Computed values

Calculations on KLiMg<sub>3</sub>O<sub>4</sub> [Cm] with Boltzmann equation in r2SCAN yield a share of the lattice thermal conductivity that is tunnelling between modes in r2SCAN at 300 K of 7 %, a mean lattice thermal conductivity at 300 K by the Boltzmann equation in r2SCAN of 5.71 W/(m K), a ratio of the best direction's lattice thermal conductivity to the worst's at 300 K by the Boltzmann equation in r2SCAN of 1.89, a lattice thermal conductivity in its worst direction at 300 K by the Boltzmann equation in r2SCAN of 3.98 W/(m K) and a mean width of the phonons, as a share of their frequency, in r2SCAN at 300 K of 1.9 %.